Simulation summary

the study of a defect (r²SCAN+rVV10, against HSE06's band edges) predicts that hydrogen in an interstitial position in BaAg2SiSe4 (#23) has an E_form (mid-gap Fermi level, growth conditions favoring the defect) of 1.31 eV.
the study of a defect (r²SCAN, against HSE06's band edges) predicts that a boron-on-carbon substitution in Al4C2SeS (#82) has an E_form (mid-gap Fermi level, growth conditions favoring the defect) of 1.86 eV.